Computed values

Task: estimate the r2SCAN+rVV10 result for C16H16N2O5Zn (P-1).
Answer: mean atomic volume 9.5 Å³/atom

Q: What does r2SCAN give for MnCo2Pt9 (P4/mmm)?
A: The Mn 3d partial density of states at the Fermi level per eV per Mn atom is 0.22, the Co 3d partial density of states at the Fermi level per eV per Co atom is 0.55 and the Pt 5d partial density of states at the Fermi level per eV per Pt atom is 0.81.

Q: What does r2SCAN give for CaZrF6 (Cmme)?
A: The Zr 4d electron count per atom (filled states) is 1.5, the zirconium 4d band centre (filled states only, valence band top at zero) is -2.92 eV, the F 2p electron count per atom (filled states) is 5.6 and the fluorine 2p band centre (filled states only, valence band top at zero) is -1.69 eV.

Q: What does HSE06 give for RbBrF (I4/mmm)?
A: The mean atomic volume is 27.6 Å³/atom.